DFT results

UTl6O6 (R-3)
functional: r2SCAN
E above hull: 0.0 meV/atom
cohesive energy per atom: 4.25 eV per atom
D_calc: 9.64 g/cc
E_form (SOC): -1.512 eV per atom

InAg3Ba3Te6 (Cmc21)
functional: r2SCAN+rVV10
E above hull: 0.0 meV/atom
cohesive energy per atom: 3.73 eV per atom
D_calc: 6.27 g/cc
E_form (SOC): -1.119 eV per atom

LiRhC2O6 (R-3)
functional: r2SCAN
E above hull: 0.0 meV/atom
cohesive energy per atom: 5.42 eV per atom
D_calc: 4.19 g/cc

KHgS3C3N3 (P21/m)
functional: r2SCAN
E above hull: 247 meV/atom
cohesive energy per atom: 4.33 eV per atom
D_calc: 2.98 g/cc
E_form (SOC): -0.027 eV per atom
experimental value: KHgS3C3N3 (monoclinic): density = 3 g/cm³

Li2Sr8B22O43H2 (P-1)
functional: r2SCAN
E above hull: 0.0 meV/atom
cohesive energy per atom: 6.43 eV per atom
D_calc: 3.42 g/cc

NiPd2F8 (C2/m)
functional: r2SCAN+U
E above hull: 76 meV/atom
D_calc: 5.22 g/cc

AuCs3Te2 (R-3c)
functional: r2SCAN+rVV10
E above hull: 0.0 meV/atom
cohesive energy per atom: 2.88 eV per atom
D_calc: 4.65 g/cc
E_form (SOC): -1.013 eV per atom

WLu2O6 (C2/c)
functional: r2SCAN
E above hull: 23 meV/atom
cohesive energy per atom: 7.00 eV per atom
D_calc: 9.57 g/cc
E_form (SOC): -3.249 eV per atom

α-lithium boron nitride
functional: r2SCAN
E above hull: 0.0 meV/atom
cohesive energy per atom: 4.37 eV per atom
D_calc: 1.78 g/cc
experimental value: Li3BN2 (α, tetragonal, P42212): density = 1.747 g/cm³ (calculated from X-ray cell)

RuCoF6 (P1)
functional: r2SCAN+U
E above hull: 8 meV/atom
D_calc: 4.72 g/cc

ScSrTlCl6 (P-31c)
functional: r2SCAN+rVV10
E above hull: 49 meV/atom
cohesive energy per atom: 4.15 eV per atom
D_calc: 3.30 g/cc
E_form (SOC): -2.310 eV per atom

PrNaSe2 (R-3m)
functional: r2SCAN+rVV10
remark: 4f levels left out
E above hull: 0.0 meV/atom
D_calc: 4.89 g/cc

Rb2Rh(NO3)5·H2O (P-1)
functional: r2SCAN
E above hull: 0.0 meV/atom
cohesive energy per atom: 3.86 eV per atom
D_calc: 2.89 g/cc

CdPb2O2ICl (Cm)
functional: r2SCAN+rVV10
E above hull: 12 meV/atom
cohesive energy per atom: 3.54 eV per atom
D_calc: 7.24 g/cc
E_form (SOC): -1.178 eV per atom

InAgGeS4 (I-4)
functional: r2SCAN
E above hull: 0.0 meV/atom
cohesive energy per atom: 3.50 eV per atom
D_calc: 4.28 g/cc

KHg2ScCl8 (P-1)
functional: r2SCAN+rVV10
E above hull: 54 meV/atom
cohesive energy per atom: 3.03 eV per atom
D_calc: 3.90 g/cc
E_form (SOC): -1.600 eV per atom

C6H5ClN4 (P21/c)
functional: r2SCAN+rVV10
E above hull: 314 meV/atom
cohesive energy per atom: 4.89 eV per atom
D_calc: 1.69 g/cc

CrFeSr2O6 (P1)
functional: r2SCAN+U
E above hull: 70 meV/atom
D_calc: 5.46 g/cc

Gd2SrK7B15O30 (R32)
functional: r2SCAN
E above hull: 5 meV/atom
cohesive energy per atom: 6.25 eV per atom
D_calc: 2.82 g/cc

NaAgCoBr4 (I-4)
functional: r2SCAN+U+rVV10
E above hull: 81 meV/atom
D_calc: 4.09 g/cc

Cs2UF6 (Immm)
functional: r2SCAN+U
E above hull: 8 meV/atom
D_calc: 5.37 g/cc

InDy3S6 (Pnnm)
functional: r2SCAN
remark: 4f levels left out
E above hull: 5 meV/atom
D_calc: 6.21 g/cc

PtZn2O4 (Imma)
functional: r2SCAN
E above hull: 13 meV/atom
cohesive energy per atom: 4.07 eV per atom
D_calc: 8.28 g/cc
E_form (SOC): -1.233 eV per atom

CoCu2LaRa2O7 (Pmmm)
functional: r2SCAN+U
remark: One compound that might be among its lowest competing phases, Ra8Co7O21 (structure by analogy, space group Fdd2, with 72 atoms in its primitive cell), went uncalculated, so the energy above the hull may be too low
E above hull: 25 meV/atom